Fe7Ni (space group Im-3m), (110) surface | r2SCAN | E_surf 2.49 J m-2
Hf₂Ti₂Mn₃Ir intermetallic (space group Pmmm), biaxial ε∥ = +1.6%, (100) plane | r2SCAN (remark: doubtful) | magnetic moment 0.19 μB per atom
BaCa₄Pd₅ intermetallic (space group P4/mmm) | r2SCAN | Vzz at the Ba nucleus -11.2 ×10²¹ V/m² | ηQ(Ba) 0.00 | Ba NQCC (absolute value) 63.7 MHz | max. NQR freq. (Ba) 31.9 MHz
calcium arsenide CaAs (space group P-62m), neutral As-site vacancy (V_As), 2e (0, 0, 0.29), As-rich environment | r2SCAN+rVV10 | E_f 1.84 eV
Y5Te5Se2 (space group C2/m) | r2SCAN+rVV10 | Drude plasma frequency 1.87 eV | r.m.s. Fermi speed 5.08 ×10⁵ m/s | λ × ρ0 74.6 ×10⁻¹⁶ Ω m² | plasma frequency along the direction where it is lowest 0.96 eV | largest principal plasma frequency 2.72 eV | figure of merit ρλ along the optimal transport axis 36.1 ×10⁻¹⁶ Ω m²
strontium tin selenide Sr₃SnSe₄ (space group Pmm2) | r2SCAN+rVV10 and r2SCAN (remark: signs depend on the cell's orientation) | e15 coefficient 1.01 C/m² | e24 coefficient -0.04 C/m² | e31 coefficient 0.11 C/m² | e32 coefficient 0.11 C/m² | e33 coefficient 0.57 C/m²
Mg₄CoSn intermetallic (space group Immm) | r2SCAN | 3d-projected local density of states at the Fermi level per eV per cobalt atom 0.11 | 5s-projected local density of states at the Fermi level per eV per tin atom 0.017 | 5p-projected local density of states at the Fermi level per eV per tin atom 0.31
barium silver arsenide Ba₂AgAs (space group Fm-3m) | r2SCAN+rVV10 | energy spacing of the two uppermost valence bands 1.23 eV
zirconium manganese boride Zr₂MnB₂ (space group P4/mbm) | r2SCAN | density ρ 6.41 g/cc
samarium dititanate (Sm₂Ti₂O₇) (space group Fd-3m) | r2SCAN shifted to the HSE06 gap (remark: 4f levels left out) | n(0) 2.20 | high-frequency relative permittivity 4.85 | n(589 nm) 2.27 | constringence 24 | direct absorption edge (α = 1 μm⁻¹) 4.50 eV | theoretical absorption onset energy minus bandgap 0.02 eV
CuAgBa₂S₂F₂ (space group P-4m2) | r2SCAN | mean Ag Bader volume 18.3 Å³ | mean Ba Bader volume 23.9 Å³ | mean Cu Bader volume 14.2 Å³ | mean S Bader volume 25.8 Å³ | mean F Bader volume 14.6 Å³
cadmium zinc selenide CdZn₄Se₅ (space group R3m), Se-on-Cd antisite defect (Se_Cd), under the most favorable growth conditions for the defect | r2SCAN with HSE06 band edges | ΔEf(q = +2) with the Fermi energy at the VBM 0.69 eV | ΔEf(q = +1) with the Fermi energy at the VBM 0.86 eV | ΔEf(q = 0) with the Fermi energy at the VBM 1.23 eV | ΔEf(q = -1) with the Fermi energy at the VBM 2.89 eV | ΔEf(q = -2) with the Fermi energy at the VBM 4.31 eV
titanium indium phosphide Ti₂InP (space group P6₃/mmc) | HSE06 | average volume per atom 17.8 Å³/atom
CaIr₅ intermetallic (space group P6/mmm) | BEEF-vdW | average DOS within approximately ±0.2 eV of the Fermi level 1.479 states/eV per atom
Fe₂NiAl₄ intermetallic (space group I4/mmm) | r2SCAN | spectral extent of optical hyperbolicity 0.00 eV | interband ε2 averaged over 800–2500 nm 45
barium thulium selenide BaTm₂Se₄ (space group Pnma) | r2SCAN+rVV10 | maximum phonon frequency 221 cm^-1 | highest zone-center longitudinal optical phonon frequency 221 cm^-1 | DOS-weighted average phonon frequency ωav 122 cm^-1 | Debye temperature from the mean lattice vibrational frequency 233 K | largest phonon band gap 0 cm^-1 | ZPVE 22.6 meV per atom
GaInAsBi (space group P3m1) | PBEsol+D3(BJ) | theoretical band gap 0.00 eV
NaCaCuF6 (space group P-31c) | r2SCAN | energy above the convex hull 33 meV per atom | cohesive energy 4.19 eV per atom | density ρ 3.31 g/cc
strontium platinum hydride Sr₂PtH₄ (space group I4/mmm), biaxial ε∥ = -2%, (001) plane | vdW-DF3-opt1 | average volume per atom 13.7 Å³/atom
FeTeCl7 (space group P1) | r2SCAN0 | max. atomic spin moment ms 4.081 Bohr magnetons
sodium strontium neptunium telluride NaSr₂NpTe₄ (space group P2/m) | r2SCAN+rVV10 | conduction-band density-of-states effective mass 0.64 m_0 | effective density of states in the conduction band at 300 K 1.3e+19 per cm³ | energy separation to the next conduction band of the same spin 0.44 eV | effective mass of holes 1.0 m_0 | m*_DOS,h 1.1 m_0 | NV (300 K) 2.8e+19 per cm³
hafnium selenide Hf₂Se₃ (space group P2₁/m), (110) surface, 12.7 Å thin film | LDA (remark: doubtful: the cell's symmetry or starting geometry may have kept it from a lower structure) | WF 3.68 eV
Ge₆S₇ (space group Cmcm) | r2SCAN+D4 | average volume per atom 24.6 Å³/atom
yttrium scandium vanadium oxide YScV₂O₈ (space group I-4), biaxial ε∥ = +0.75%, (001) plane | r2SCAN | lattice parameter along the a axis 4.979 Å | lattice parameter c 10.84 Å | density ρ 4.497 g/cc | avg. NN distance rNN 1.822 Å | shortest Sc nearest-neighbour distance 2.253 Å | longest Sc bond length in the first coordination shell 2.280 Å
beryllium sulfide (BeS) (space group P4₂/mnm) | r2SCAN | energy above the convex hull 59 meV per atom | cohesive energy 4.54 eV per atom | density ρ 2.26 g/cc [experimental value: BeS (F-43m): cohesive energy = 200 kcal/mol (four-coordinate structure); BeS (cubic, F-43m): density = 2.36 g/cm³ (298 K)]
Ga4BiAs3 (space group P-43m) | r2SCAN+rVV10 | G 39 GPa | Young's modulus of elasticity 98 GPa
MgZrPtPd intermetallic (space group F-43m), substitutional Cu impurity at the Mg site (Cu_Mg), 1 of 8 replaced | PBEsol | average DOS within approximately ±0.4 eV of the Fermi level 0.600 states/eV per atom
barium iron titanium oxide Ba₂Fe₂Ti₄O₁₃ (space group C2/m) | r2SCAN+U | theoretical minimum direct band gap 2.85 eV
lithium nickel oxide (LiNiO₂) (space group I4₁/amd) | r2SCAN+U | magnetic moment 0.00 μB per atom
TaW₃S₂Se₄Te₂ (space group P3m1) | r2SCAN+D3(BJ) | lattice parameter along the a axis 3.361 Å | lattice parameter c 52.43 Å | density ρ 8.858 g/cc | avg. NN distance rNN 2.541 Å
helium (He) (space group P6₃/mmc), P = 1.5 GPa | PBE0 | theoretical band gap 21.47 eV
sodium tungsten oxide Na₅WO₆ (space group C2/m) | r2SCAN | heat of formation -1.95 eV per atom